First-principles data

| compound | space group | case | theory | result |
|---|---|---|---|---|
| tetragonal Nb3Au2 | I4/mmm | - | hybrid DFT (HSE06) | lowest optical phonon at the zone centre (negative if imaginary) 95.82 cm⁻¹ |
| hexagonal NaAlAsH | P63mc | uniaxial strain ∥ [11-20]: +2% | DFT (r2SCAN) | lowest optical phonon at the zone centre (negative if imaginary) 58.51 cm⁻¹; mean electronic relative permittivity 5.781; long-wavelength refractive index (mean over directions) 2.404 |
| orthorhombic Li3Lu2ScPt3Ge3 | Imm2 | - | DFT (r2SCAN) | lowest optical phonon at the zone centre (negative if imaginary) 59.03 cm⁻¹ |
| tetragonal In4BiSb2Se | I-42m | - | PET-OMAD-S (machine-learned potential) | lowest optical phonon at the zone centre (negative if imaginary) 37.62 cm⁻¹ |